* ZrAg2Cs2Te4 [No. 21]: r²SCAN+rVV10 5p-projected electron count per Cs site in the occupied bands 6.0, cesium 5p band centre (filled states only, valence band top at zero) -8.67 eV, 4d-projected electron count per Ag site in the occupied bands 9.9, silver 4d band centre (filled states only, valence band top at zero) -3.94 eV, 4d-projected electron count per Zr site in the occupied bands 3.0, zirconium 4d band centre (filled states only, valence band top at zero) -2.01 eV
* BaHfN2 [P4/nmm], V on Hf's site: r²SCAN with HSE06 band edges number of unpaired electrons in the +1 charge state 0.00, number of unpaired electrons in the 0 charge state 1
* ilmenite-type ZnTiO3 [R-3], Re substituting for Zn, 1 in 8: optB88-vdW total magnetization of the cell 0.998 Bohr magnetons, maximum site-projected spin moment 1.048 Bohr magnetons
* BiAlTeCl4 [I-4]: r²SCAN+rVV10 and r²SCAN maximum clamped-film piezoelectric constant e31,f 0.10 C/m², maximum energy harvesting figure of merit 0.12 GPa
* WSc2O6 [No. 136], holes: HSE06 + spin-orbit coupling (PF/τ)_max (300 K) 6.0 ×10¹⁰ W/(m K² s), (PF/τ)_max (600 K) 16 ×10¹⁰ W/(m K² s), (PF/τ)_max (900 K) 25 ×10¹⁰ W/(m K² s)
* SnSi2 [No. 141], -0.8% biaxial strain in the (110) plane: HSE theoretical electronic band gap 0.55 eV
* Ni5Y2B4 [No. 12]: r²SCAN second-order elastic constant C11 323 GPa, second-order elastic constant C12 123 GPa, second-order elastic constant C13 98.1 GPa, second-order elastic constant C22 277 GPa, second-order elastic constant C23 95.9 GPa, second-order elastic constant C33 281 GPa
* VS2 [No. 187]: DFT-LDA (remark: doubtful) cell volume per atom 16.2 Å3/atom
* SnAuBa [No. 187]: HSE lowest ω_opt(Γ) (< 0 if imaginary) 76.31 cm^-1
* GaAu2MgBa [No. 119]: r²SCAN cell volume per atom 24.0 Å3/atom
* Cu4Y3Ca [No. 166]: r²SCAN electric field gradient Vzz at Ca -0.02 ×10²¹ V/m²
* α-N [No. 205]: HSE06+D3 (remark: doubtful: two programs disagree under rVV10) cell volume per atom 21.3 Å3/atom
* MgBr2 [No. 136]: a calculation of effective masses (r²SCAN on HSE06's structure, without spin-orbit coupling) splitting between the spin-up and spin-down conduction band minima 0.00 eV, energy separation to the next conduction band at the CBM 1.79 eV, minimum splitting between the top two valence bands near the VBM 0.28 eV, effective hole mass mh* along the direction of smallest mass 1.19 m_e, hole effective mass in the heaviest direction 2.12 m_e, splitting between the spin-up and spin-down valence band maxima 0.00 eV
* CuNa2F6 [No. 14]: r²SCAN shortest Cu–F distance 1.76 Å, shortest Na–F distance 2.30 Å
* Mg2SrP2 [No. 164]: r²SCAN heat of formation -1.16 eV atom⁻¹
* RbSbS2 [No. 9]: r²SCAN, static, by perturbation theory static Kurtz–Perry effective NLO coefficient dKP 9.14 pm/V, max. static d_eff (all polarizations parallel) 20.35 pm/V
* HfZrCuGe4 [Cmcm]: r²SCAN cell volume per atom 17.0 Å3/atom
* AlGaIn3Sb5 [No. 160]: HSE heat of formation -0.22 eV atom⁻¹
* MnGe2 [No. 140], double counting: fixed, bands: pbesol, kelvin: 600: PBEsol+DMFT at 600 K with a fixed double counting, paramagnetic theoretical paramagnetic-phase band gap from dynamical mean-field theory 0.0 eV, mass renormalisation factor within DMFT 3.40, coefficient of the T-linear electronic heat capacity per formula unit in DMFT 37.2 mJ/(mol K²), largest PM-state long-lived site magnetic moment along one axis calculated with DMFT 1.60 Bohr magnetons, largest unscreened (instantaneous) local moment along one axis within DMFT 2.46 Bohr magnetons
* BiY4AsTe2 [No. 10]: r²SCAN+rVV10 interband ε2 at 3 eV 7.4, interband ε2 at 5 eV 9.9
* Sn(100) on HfO2(101) (tetragonal zirconia structure): r²SCAN+rVV10 film–substrate separation 2.35 Å
* Ti(0001) grown on trigonal La2O3(0001): r²SCAN+rVV10 (remark: this method failed a lab check: work of separation) W_sep 2.12 J m⁻²
* SnS2 [No. 166], holes: r²SCAN + spin-orbit coupling (PF/τ)_max (300 K) 34 ×10¹⁰ W/(m K² s), (PF/τ)_max (600 K) 67 ×10¹⁰ W/(m K² s), (PF/τ)_max (900 K) 93 ×10¹⁰ W/(m K² s)
* SrMgRh [I4/mmm]: r²SCAN unscreened intraband plasma energy 3.41 eV, lowest principal unscreened plasma frequency 2.75 eV, energy of the lowest-lying plasmon 6.54 eV, LSPR quality factor −ε′/ε″ (λ = 633 nm) 0.36, fraction of incident sunlight absorbed by an opaque specimen 42 %, T_lum (film thickness 10 nm) 39 %
* KDyO2 [R-3m], start: r²SCAN: GW (G0W0@r²SCAN) (remark: 4f levels left out) theoretical electronic band gap 6.43 eV
* CsC3ON3 [P21/c]: r²SCAN Fröhlich coupling constant α for holes 17.9, mean energy of the longitudinal polar phonons 17 meV
* Ca2TaNbO4F2 [Pm]: r²SCAN ρ 5.93 g/cm^3, energy above the convex hull of competing phases 27 meV atom⁻¹, atomisation energy per atom 6.47 eV atom⁻¹
* W3N2 [No. 166]: r²SCAN+SOC electronic density of states near the Fermi level (within about 0.2 eV) 0.447 states/eV per atom
* ZrSiSb [P4/nmm]: r²SCAN 5p-projected electron count per Sb site in the occupied bands 3.4, Sb 5p-band center vs. EF (occupied states) -2.77 eV
* GaPt2Ti2Sb [No. 122]: PET-OMat-S (machine-learned potential) lowest ω_opt(Γ) (< 0 if imaginary) 87.61 cm^-1, average lattice thermal conductivity at 300 K 13.12 W/m-K, lattice thermal conductivity perpendicular to the c axis at 300 K 13.65 W/m-K, c-axis κ_lat at 300 K 12.05 W/m-K, κl,avg (300 K, no isotope scattering) 13.27 W/m-K
* W3Nb2B2 [No. 12]: r²SCAN 4d-projected electron count per Nb site in the occupied bands 4.1, Nb 4d-band center vs. EF (occupied states) -2.79 eV, 5d-projected electron count per W site in the occupied bands 4.9, W 5d-band center vs. EF (occupied states) -3.06 eV, 2p-projected electron count per B site in the occupied bands 2.6, B 2p-band center vs. EF (occupied states) -4.20 eV
* Cd2(C4O4)(OH)2 [No. 61]: r²SCAN+rVV10 heat of formation -0.91 eV atom⁻¹